Computed values

| Crystal | Space group | Functional | Bulk modulus K [GPa] |
|---|---|---|---|
| Ti4AgC2Sb | #187 | GGA-PBEsol | 142 |
| BaSr2Ca4 | P3m1 | PET-MAD-S 1.6 (machine-learned potential) | 13 |
| CrMnAs2 | #58 | r²SCAN | 78 |
| CaMnIn4Se8 | #160 | r2SCAN+rVV10 | 57 |
| ScMoN3 | Pmc21 | GGA-PBEsol | 172 |
| Pr2PdGa12 | #125 | r²SCAN | 78 |
| CaSc2O4 | #62 | r²SCAN | 158 |
| V2Ni3Pd | #25 | GGA-PBEsol | 231 |